Computed values

Q: What does r2SCAN+rVV10 give for Pu2Br2Cl3 in C2/m?
A: The formation energy per atom is -2.29 eV/atom.

Q: What does WC give for MnCN2 in R-3m (remark: doubtful: it includes the strain energy of another functional's geometry)?
A: The formation energy per atom is -0.11 eV/atom.

Task: estimate the DFT (r2SCAN) result for CrFe2GaN in C2/m.
Answer: formation energy per atom -0.16 eV/atom

Task: estimate the DFT (r2SCAN) result for TiNb3V8B8C4 in Cmmm.
Answer: formation energy per atom -0.82 eV/atom